Computed values

* HfNi4S4 in #121: PET-OMat-S (machine-learned potential) heat of formation -0.5 eV/atom
* CsIClF in #160: r²SCAN+rVV10 heat of formation -1.7 eV/atom
* WPt3 in Pmmn: MS-B86bl (remark: doubtful: it includes the strain energy of another functional's geometry) heat of formation -0.3 eV/atom
* Ag2H6As2IBr in #6: r²SCAN+D4 heat of formation -0.1 eV/atom
* Sc2Pd3In2 in #166: DFT-r2SCAN heat of formation -0.8 eV/atom
* CaCo5Zn7 in #44: DFT-r2SCAN heat of formation -0.1 eV/atom
* Ta2Nb4As3P3 in Cm: DFT-HSE06 (remark: doubtful: it includes the strain energy of another functional's geometry) heat of formation -1.0 eV/atom
* MgCd2Zn2O5 in #160: optPBE-vdW heat of formation -1.6 eV/atom